Calculated properties

Within r2SCAN+U+rVV10, tetragonal Fr2VCl6 in I4/mmm is found to have an electron occupation of the 3d subshell per vanadium atom of 3.3, a centroid of the occupied V 3d PDOS (E_VBM = 0) of -2.60 eV, an electron occupation of the 3p subshell per chlorine atom of 5.5 and a centroid of the occupied Cl 3p PDOS (E_VBM = 0) of -1.79 eV.
Within r2SCAN, tetragonal Mg4MoRh5 in P4/mmm is found to have an avg. Bader vol. (Mg) of 5.1 Å³, an avg. Bader vol. (Mo) of 13.9 Å³ and an avg. Bader vol. (Rh) of 22.4 Å³.
cubic Sr3Ir4In4 in I-43m was studied in r2SCAN, where its heat of formation equals -0.45 eV per atom.
Within r2SCAN+D3(BJ), a 2D form of monoclinic SnPtS2Se2 in C2/m (2-layer slab) is found to have a surface ionization energy of 5.93 eV.
monoclinic Na2In2SiS6 in Cc was studied in BEEF-vdW, where its computed band gap equals 2.29 eV. As measured, Na2In2SiS6 (Cc) has a band gap of 3.27 eV (monoclinic).
cubic Li2NiSi in F-43m (spin-orbit: if heavy) was studied in r2SCAN, where its electrical resistivity due to phonon scattering at 300 K in the direction of highest conductivity (r²SCAN plus any spin-orbit coupling correction) equals 7.84 μΩ·cm, its ρ_max/ρ_min over directions (r2SCAN, SOC-corrected where applicable) equals 1.00, its Ziman resistivity ρe-ph at T = 77 K (r²SCAN plus SOC correction, if any) equals 0.86 μΩ·cm, its relative increase in electron-phonon resistivity with temperature at 300 K in r²SCAN (spin-orbit correction included, if any) equals 0.400 % per K, its electron transport relaxation time τtr at 300 K (Drude model, r2SCAN, incl. any SOC correction) equals 12.6 fs and its plasma frequency (r2SCAN, with any SOC correction) equals 7.05 eV.
Within r2SCAN with spin–orbit coupling, trigonal TlScGeCl6 in P312 is found to have an Eg (r2SCAN+SOC) of 3.14 eV.
YTa3N6 in P21/m was studied in r2SCAN+rVV10, where its magnetic moment per atom equals 0.00 μB/atom.
Within r2SCAN, tetragonal ZrRuIr2 in P4/mmm is found to have an ε″ (interband, 0.5 eV) of 57, an ε″ (interband, 0.75 eV) of 51, an ε″ (interband, 1 eV) of 46, an ε″ (interband, 1.25 eV) of 44, an ε″ (interband, 1.5 eV) of 27 and an ε″ (interband, 2 eV) of 22.
Within r2SCAN, BaSnRuO6 in P-31c is found to have an electron occupation of the 5p subshell per barium atom of 5.9, a centroid of the occupied Ba 5p PDOS (E_VBM = 0) of -10.76 eV, an electron occupation of the 5s subshell per tin atom of 0.6, a centroid of the occupied Sn 5s PDOS (E_VBM = 0) of -6.21 eV, an electron occupation of the 5p subshell per tin atom of 0.8 and a centroid of the occupied Sn 5p PDOS (E_VBM = 0) of -4.14 eV.
Within PBEsol, hexagonal Sr3BPO3 in P6_3/mmc is found to have a lowest zone-centre optic mode frequency (negative when imaginary) of 61.21 cm⁻¹, a relative permittivity εr (electronic contribution, averaged over directions) of 4.877, a long-wavelength refractive index n∞ averaged over polarisation directions of 2.208 and a birefringence (ne − no) of -0.092.
Within HISS, tetragonal Ti3RePt2 in P4/mmm is found to have a computed band gap of 0.00 eV.
Within r2SCAN, AlSiP in P3m1 (at 300 K) is found to have a median free path ℓ of the phonons that carry heat of 230 nm, a median speed of heat-carrying phonons of 4.4 km s⁻¹ and a median relaxation time of heat-carrying phonons of 52 ps.
the hexagonal ErZnTl(20-23) surface in P6_3/mmc (Tl termination above Er and, on the other side, Zn termination above Er) was studied in r2SCAN, where its average surface formation energy equals 1.07 J m⁻² and its mean tensile surface stress averaged over in-plane directions equals 1.0 N/m.
Within r2SCAN+rVV10, CsInO2 in Pbca is found to have a K0 of 50 GPa.
NiCuSn4 in P4/mmm was studied in r2SCAN, where its lightness (L*) equals 87, its color coordinate a* equals 0.00, its CIELAB yellow-blue coordinate b* equals 5 and its chroma in the CIE L*a*b* colour space equals 5.